Simulation summary

crystal & space group & theory & band gap by PBE0 [eV] \\
\hline
Ba2SrCl6 & I4/mmm & PBE0 & 7.39 \\
BHS & R3m & PBE0 & 5.64 \\